First-principles data

Ca2Pt4ZnSn3 in P-4m2 was studied in r²SCAN, where its states at Fermi level with spin-orbit coupling equals 0.55 per eV per atom. Hf₂WPd intermetallic in No. 123 was studied in r²SCAN, where its states at Fermi level with spin-orbit coupling equals 0.63 per eV per atom. Sr₂Ag₄Sn₃Bi intermetallic in No. 115 was studied in r²SCAN, where its states at Fermi level with spin-orbit coupling equals 0.39 per eV per atom. Within r²SCAN, LaPtSiN in P4/nmm is found to have a states at Fermi level with spin-orbit coupling of 0.37 per eV per atom and a cohesive energy with spin-orbit coupling of 5.97 eV/atom.